Simulation summary

Crystal & Space group & Theory & Result \\
\hline
Ni3Bi & Pm-3m & PET-OMat-S (machine-learned potential) & unit cell volume 55.94 Å³; number of atoms in the cell 4; volume per atom 13.99 Å³ \\
CuAu-ordered InGaP2 & P-4m2 & GFN1-xTB (tight binding) & unit cell volume 96.26 Å³; number of formula units Z 1 \\
zinc-blende mercury(II) selenide & F-43m, #216 & AM05 & cell volume (8 atoms) 232.8 Å³ \\
monoclinic oxovanadium(V) phosphate & C2/m, #12 & PET-OMAD-S (machine-learned potential) & unit cell volume 337.2 Å³; number of atoms in the cell 28 \\